{"compound": "Mg2PdAgGeSb", "space_group": "R3m", "method": "r2SCAN+rVV10", "conventional cell volume (hexagonal axes, 18 atoms) [Å³]": 364.3}
{"compound": "Pb1 Pd1 Sc2", "space_group": "No. 225", "method": "PBE", "conventional cell volume (Z = 4) [Å³]": 339.0, "volume per atom [Å³]": 21.19}